Calculations on the Ti-Co-Al compound TiCoAl (I4mm, tetragonal) with MACE-MPA-0 (machine-learned potential) yield a unit cell volume of 83.31 Å³, a number of atoms in the cell of 6 and a volume per atom of 13.88 Å³.